r2SCAN gives CaPt₂Zn in R-3m a ħω_p of 3.47 eV, a square root of the mean-square Fermi velocity of 5.01 ×10⁵ m/s, a ρ0 × λ of 21.6 ×10⁻¹⁶ Ω m², a lowest Drude plasma frequency of 3.17 eV, a maximum plasma energy ħω_p of 4.00 eV and a resistivity–mean free path product along the best axis of 16.6 ×10⁻¹⁶ Ω m².
r2SCAN predicts that MnPt₂Zn₈ in Immm has a ħω_p of 4.31 eV, a square root of the mean-square Fermi velocity of 6.00 ×10⁵ m/s, a ρ0 × λ of 17.6 ×10⁻¹⁶ Ω m², a lowest Drude plasma frequency of 3.05 eV, a maximum plasma energy ħω_p of 5.87 eV and a resistivity–mean free path product along the best axis of 10.6 ×10⁻¹⁶ Ω m².
r2SCAN+rVV10 gives Sn4AsTe3 in P4/mmm a ħω_p of 3.95 eV, a square root of the mean-square Fermi velocity of 6.69 ×10⁵ m/s, a ρ0 × λ of 22.9 ×10⁻¹⁶ Ω m², a lowest Drude plasma frequency of 2.65 eV, a maximum plasma energy ħω_p of 4.46 eV and a resistivity–mean free path product along the best axis of 18.1 ×10⁻¹⁶ Ω m².
r2SCAN gives LaY3 in P-6m2 a ħω_p of 2.62 eV, a square root of the mean-square Fermi velocity of 2.70 ×10⁵ m/s, a ρ0 × λ of 21.1 ×10⁻¹⁶ Ω m², a lowest Drude plasma frequency of 2.24 eV, a maximum plasma energy ħω_p of 2.79 eV and a resistivity–mean free path product along the best axis of 19.4 ×10⁻¹⁶ Ω m².
r2SCAN gives Mn2VGa in P4/mmm a ħω_p of 3.75 eV, a square root of the mean-square Fermi velocity of 4.94 ×10⁵ m/s, a ρ0 × λ of 19.2 ×10⁻¹⁶ Ω m², a lowest Drude plasma frequency of 3.51 eV, a maximum plasma energy ħω_p of 4.19 eV and a resistivity–mean free path product along the best axis of 15.5 ×10⁻¹⁶ Ω m².
r2SCAN+rVV10 predicts that Sr2Sc2Bi2S in I4/mmm has a ħω_p of 2.22 eV, a square root of the mean-square Fermi velocity of 2.94 ×10⁵ m/s, a ρ0 × λ of 32.2 ×10⁻¹⁶ Ω m², a lowest Drude plasma frequency of 1.43 eV, a maximum plasma energy ħω_p of 2.52 eV and a resistivity–mean free path product along the best axis of 25.4 ×10⁻¹⁶ Ω m².
r2SCAN predicts that Sc2NiSn6 in Cmmm has a ħω_p of 4.36 eV, a square root of the mean-square Fermi velocity of 7.32 ×10⁵ m/s, a ρ0 × λ of 19.9 ×10⁻¹⁶ Ω m², a lowest Drude plasma frequency of 2.92 eV, a maximum plasma energy ħω_p of 5.15 eV and a resistivity–mean free path product along the best axis of 14.6 ×10⁻¹⁶ Ω m².
r2SCAN gives UPSe in P4/nmm a ħω_p of 3.70 eV, a square root of the mean-square Fermi velocity of 4.47 ×10⁵ m/s, a ρ0 × λ of 27.2 ×10⁻¹⁶ Ω m², a lowest Drude plasma frequency of 0.43 eV, a maximum plasma energy ħω_p of 4.52 eV and a resistivity–mean free path product along the best axis of 18.6 ×10⁻¹⁶ Ω m².
r2SCAN gives ZrGa₂ in Cmmm a ħω_p of 4.16 eV, a square root of the mean-square Fermi velocity of 6.25 ×10⁵ m/s, a ρ0 × λ of 18.6 ×10⁻¹⁶ Ω m², a lowest Drude plasma frequency of 3.45 eV, a maximum plasma energy ħω_p of 4.53 eV and a resistivity–mean free path product along the best axis of 14.5 ×10⁻¹⁶ Ω m².
r2SCAN+rVV10 gives Ba2InGaN in P21/m a ħω_p of 3.12 eV, a square root of the mean-square Fermi velocity of 5.39 ×10⁵ m/s, a ρ0 × λ of 30.0 ×10⁻¹⁶ Ω m², a lowest Drude plasma frequency of 0.85 eV, a maximum plasma energy ħω_p of 4.99 eV and a resistivity–mean free path product along the best axis of 12.7 ×10⁻¹⁶ Ω m².
r2SCAN+rVV10 predicts that AuNb₂Se₆ in C2/m has a ħω_p of 2.18 eV, a square root of the mean-square Fermi velocity of 3.48 ×10⁵ m/s, a ρ0 × λ of 41.7 ×10⁻¹⁶ Ω m², a lowest Drude plasma frequency of 0.70 eV, a maximum plasma energy ħω_p of 3.46 eV and a resistivity–mean free path product along the best axis of 18.3 ×10⁻¹⁶ Ω m².
r2SCAN predicts that Ni2PdPt in Cmmm has a ħω_p of 5.99 eV, a square root of the mean-square Fermi velocity of 4.43 ×10⁵ m/s, a ρ0 × λ of 7.35 ×10⁻¹⁶ Ω m², a lowest Drude plasma frequency of 5.48 eV, a maximum plasma energy ħω_p of 6.86 eV and a resistivity–mean free path product along the best axis of 5.73 ×10⁻¹⁶ Ω m².
r2SCAN predicts that Sr₃MgIn₃ in C2/m has a ħω_p of 2.60 eV, a square root of the mean-square Fermi velocity of 3.41 ×10⁵ m/s, a ρ0 × λ of 26.9 ×10⁻¹⁶ Ω m², a lowest Drude plasma frequency of 1.95 eV, a maximum plasma energy ħω_p of 3.46 eV and a resistivity–mean free path product along the best axis of 15.9 ×10⁻¹⁶ Ω m².
r2SCAN predicts that La₂Pt₈Sn in Amm2 has a ħω_p of 3.57 eV, a square root of the mean-square Fermi velocity of 4.66 ×10⁵ m/s, a ρ0 × λ of 19.0 ×10⁻¹⁶ Ω m², a lowest Drude plasma frequency of 2.82 eV, a maximum plasma energy ħω_p of 4.38 eV and a resistivity–mean free path product along the best axis of 13.1 ×10⁻¹⁶ Ω m².
r2SCAN predicts that RhZn₂Al in I4/mmm has a ħω_p of 5.99 eV, a square root of the mean-square Fermi velocity of 9.21 ×10⁵ m/s, a ρ0 × λ of 13.0 ×10⁻¹⁶ Ω m², a lowest Drude plasma frequency of 4.47 eV, a maximum plasma energy ħω_p of 6.62 eV and a resistivity–mean free path product along the best axis of 11.0 ×10⁻¹⁶ Ω m².
r2SCAN+rVV10 gives La₃HfBi₅ in P6₃/mcm a ħω_p of 2.96 eV, a square root of the mean-square Fermi velocity of 5.34 ×10⁵ m/s, a ρ0 × λ of 38.5 ×10⁻¹⁶ Ω m², a lowest Drude plasma frequency of 1.68 eV, a maximum plasma energy ħω_p of 4.54 eV and a resistivity–mean free path product along the best axis of 19.7 ×10⁻¹⁶ Ω m².
r2SCAN+rVV10 predicts that Cs₂Ce₂PuS₆ in C2/m has a ħω_p of 0.15 eV, a square root of the mean-square Fermi velocity of 0.14 ×10⁵ m/s, a ρ0 × λ of 301 ×10⁻¹⁶ Ω m², a lowest Drude plasma frequency of 0.02 eV, a maximum plasma energy ħω_p of 0.21 eV and a resistivity–mean free path product along the best axis of 164 ×10⁻¹⁶ Ω m².
r2SCAN predicts that Zr3AlC2 MAX phase in P63/mmc has a ħω_p of 3.45 eV, a square root of the mean-square Fermi velocity of 5.37 ×10⁵ m/s, a ρ0 × λ of 22.9 ×10⁻¹⁶ Ω m², a lowest Drude plasma frequency of 1.72 eV, a maximum plasma energy ħω_p of 4.04 eV and a resistivity–mean free path product along the best axis of 16.9 ×10⁻¹⁶ Ω m².
r2SCAN predicts that Sc₄AgP in F-43m has a ħω_p of 1.17 eV, a square root of the mean-square Fermi velocity of 1.18 ×10⁵ m/s, a ρ0 × λ of 47.5 ×10⁻¹⁶ Ω m² and a current spin polarisation P of -6 %.
r2SCAN gives Mn2TeSe2 in Immm a ħω_p of 3.24 eV, a square root of the mean-square Fermi velocity of 4.99 ×10⁵ m/s, a ρ0 × λ of 25.2 ×10⁻¹⁶ Ω m², a lowest Drude plasma frequency of 2.60 eV, a maximum plasma energy ħω_p of 3.54 eV and a resistivity–mean free path product along the best axis of 21.3 ×10⁻¹⁶ Ω m².
r2SCAN predicts that CeCo₉Si₄ in I4/mcm has a ħω_p of 1.96 eV, a square root of the mean-square Fermi velocity of 2.26 ×10⁵ m/s, a ρ0 × λ of 32.6 ×10⁻¹⁶ Ω m², a lowest Drude plasma frequency of 1.87 eV, a maximum plasma energy ħω_p of 2.13 eV and a resistivity–mean free path product along the best axis of 28.8 ×10⁻¹⁶ Ω m².
r2SCAN gives Ba₂LaRh in R3m a ħω_p of 1.80 eV, a square root of the mean-square Fermi velocity of 3.30 ×10⁵ m/s, a lowest Drude plasma frequency of 1.75 eV and a maximum plasma energy ħω_p of 1.83 eV.
r2SCAN predicts that Mn3CoNi12 in P4/mmm has a ħω_p of 5.24 eV, a square root of the mean-square Fermi velocity of 4.25 ×10⁵ m/s, a ρ0 × λ of 10.5 ×10⁻¹⁶ Ω m², a lowest Drude plasma frequency of 4.87 eV, a maximum plasma energy ħω_p of 5.42 eV and a resistivity–mean free path product along the best axis of 9.18 ×10⁻¹⁶ Ω m².
r2SCAN gives Zn₂Ga₄Sn in C2/m a ħω_p of 8.01 eV, a square root of the mean-square Fermi velocity of 12.1 ×10⁵ m/s, a ρ0 × λ of 9.71 ×10⁻¹⁶ Ω m², a lowest Drude plasma frequency of 7.46 eV, a maximum plasma energy ħω_p of 8.38 eV and a resistivity–mean free path product along the best axis of 8.99 ×10⁻¹⁶ Ω m².